| formula | space group | case | method | remark | result |
|---|---|---|---|---|---|
| CuAl3P2Se2 | P-4m2 | holes | HSE06 with spin–orbit coupling | - | peak τ-scaled power factor σS²/τ at 300 K 21 ×10¹⁰ W/(m K² s); peak τ-scaled power factor σS²/τ at 600 K 46 ×10¹⁰ W/(m K² s); peak τ-scaled power factor σS²/τ at 900 K 60 ×10¹⁰ W/(m K² s) |
| ScZn3P3 | P63/mmc, #194 | - | r2SCAN meta-GGA | has imaginary modes; without LO-TO splitting | highest phonon wavenumber at q = 0 (without LO–TO splitting) 389 cm⁻¹ |
| Zr2O | P42/mnm, #136 | - | r2SCAN meta-GGA | - | first-neighbor distance r(Zr–O) 2.21 Å |
| Al2.533Y1.467C3 | R-3m, #166 | random substitutional alloy | r2SCAN meta-GGA | The cell didn't keep the structure that is given, since its atoms moved up to 1.5 Å from their sites, so its values are those of a distorted form | mixing energy per atom (ΔE_mix) 82.9 meV/atom; mixing enthalpy interaction parameter 0.625 eV per shared site; mass density 3.89 g/cm3; relative volume deviation from Vegard's law -0.2 % |
| TaCrIr2 | P4/mmm, #123 | - | r2SCAN meta-GGA | - | imaginary part of the interband dielectric function at 0.5 eV 39; imaginary part of the interband dielectric function at 0.75 eV 37; imaginary part of the interband dielectric function at 1 eV 26; imaginary part of the interband dielectric function at 1.25 eV 24; imaginary part of the interband dielectric function at 1.5 eV 28; imaginary part of the interband dielectric function at 2 eV 29 |
| MgZr2Pd2 | P4/mbm, #127 | - | r2SCAN meta-GGA | - | cell volume per atom 19.3 Å^3/atom |
| CrMnPt2 | Pmmm, #47 | - | r²SCAN with spin–orbit coupling | - | orbital moment μ_L of Cr for spins parallel to the c axis 0.056 μ_B; local orbital moment on Cr for spin quantisation along the a axis 0.054 μ_B |
| amorphous Si59N41 at 2.867 g/cm³ | - | - | r²SCAN+rVV10 | a learned potential made the glass | glass-limit thermal conductivity at 300 K from Cahill's formula 1.4 W/(m K); high-temperature limit of the Cahill-Pohl minimum thermal conductivity 2.0 W/(m K); v_L 9.18 km/s; transverse sound velocity 5.26 km/s |
| HfSnGe2O8 | Cmm2, #35 | - | DFT-LDA | - | effective mass of electrons 0.28 mₑ |
| LiMgAlF6 | P321 | - | r2SCAN meta-GGA | - | bulk modulus B 86 GPa |
| NbSiC2 | R3m, #160 | - | PET-MAD-S 1.6 (machine-learned potential) | - | min. optical phonon freq. at Γ (imag. as negative) 176.0 cm⁻¹ |
| rhombohedral Bi(0001)/tetragonal SnO(001) | - | - | r²SCAN+rVV10 | - | smallest cross-interface atomic separation 3.61 Å; interface dipole potential 0.07 eV |
| SiAs2Se7 | P1, #1 | - | r²SCAN+rVV10 | - | cell volume per atom 29.0 Å^3/atom |
| Pr3Pt3Bi4 | I-43d, #220 | spin polarisation off | r2SCAN meta-GGA | 4f levels left out | calculated electronic band gap 0.00 eV |
| Ta2NbSi3C6 | P3m1 | - | r2SCAN meta-GGA | - | min. optical phonon freq. at Γ (imag. as negative) 46.25 cm⁻¹ |
| cubic ZnSe(111)A/orthorhombic Ca2Si(001) junction | - | - | r²SCAN+rVV10 with HSE06 band edges | - | valence band discontinuity ΔE_v (positive if higher in the film) -1.39 eV; conduction band discontinuity ΔE_c (positive if higher in the film) 0.28 eV |
| GaSiO3 | P-31m, #162 | - | r2SCAN meta-GGA | - | mass density 4.22 g/cm3; decomposition energy ΔE_d (compound minus competing phases) 234 meV/atom; cohesive energy 5.49 eV atom⁻¹ |
| KCu2NbS4 | Ama2, #40 | - | r2SCAN meta-GGA | - | effective mass of electrons 2.40 mₑ |
| TiPt5 | Cmmm | - | r2SCAN meta-GGA | - | mean net atomic charge of Ti from Bader analysis 1.71 e; mean net atomic charge of Pt from Bader analysis -0.34 e |
| LaGa2Sn2 | Cmcm | - | r2SCAN meta-GGA | - | Fermi-level DOS projected onto La 5d orbitals (per eV per La atom) 0.46; Fermi-level DOS projected onto La 4f orbitals (per eV per La atom) 0.14; Fermi-level DOS projected onto Ga 4s orbitals (per eV per Ga atom) 0.097; Fermi-level DOS projected onto Ga 4p orbitals (per eV per Ga atom) 0.24; Fermi-level DOS projected onto Sn 5s orbitals (per eV per Sn atom) 0.054; Fermi-level DOS projected onto Sn 5p orbitals (per eV per Sn atom) 0.38 |
| hexagonal WC(10-10)/A15 Nb3Au(110) | - | - | r²SCAN+rVV10 | - | W_sep 5.57 J/m²; smallest cross-interface atomic separation 2.04 Å; contact potential difference 1.27 eV |
| Ba2BiTe4 | C2/m, #12 | - | r²SCAN+rVV10 | elastically unstable | elastic stiffness C46 7.2 GPa |
| K2InCl5·H2O | Pnma, #62 | - | r2SCAN meta-GGA | - | frequency of the strongest IR mode 3468 cm⁻¹; IR intensity of the most intense mode 2718 km/mol; total infrared intensity 5704 km/mol; highest LO frequency of the IR-active modes 3498 cm⁻¹ |
| BaNiPaSe4 | P21/m, #11 | - | r²SCAN+rVV10 | - | first-neighbor distance r(Ni–Se) 2.27 Å; first-neighbor distance r(Pa–Se) 2.80 Å; first-neighbor distance r(Ba–Se) 3.16 Å |